Crystal, Symmetry, System, Theory, min. optical phonon freq. at Γ (imag. as negative) [1/cm]
rhombohedral MgCd2Zn2O5 (magnesium cadmium zinc oxide), R3m, -, SevenNet-0+D3(BJ) (machine-learned potential), 36.70
tetragonal CdSiBi2, I-42d, [100] axis strained uniaxially by -2%, PET-OMat-S (machine-learned potential), 10.69
Y3PdHg2, P-3m1, -, r2SCAN meta-GGA, 25.64
cubic PtAg3 intermetallic, Pm-3m, "(111) biaxial strain, ε∥ = +2%, ε⊥ = 0", EAM (force field), 85.79
hexagonal Y3CuGa2Al3 intermetallic, P-62m, -, PET-OMAD-S (machine-learned potential), 111.1
bismuthinite (Bi2S3), Pnma, -2.4% uniaxial strain along [001], rVV10, 15.03
monoclinic Ru2Ni intermetallic, C2/m, -, SevenNet-0 (machine-learned potential), 66.25
tetragonal Hf2MoAg intermetallic, P4/mmm, -, DFT-LDA, 82.46
tetragonal AcAgOTe, P4/nmm, -, vdW-DF-cx, 51.41
tetragonal HfTiMoNi intermetallic, P4mm, -, PET-OMat-S (machine-learned potential), 95.25
orthorhombic Ti3NbNi2 intermetallic, Fmm2, -, r2SCAN meta-GGA, 137.2
orthorhombic InGa2AlAs4 (indium gallium aluminum arsenide), Amm2, [100] axis strained uniaxially by -1%, DFT (PBEsol), 42.80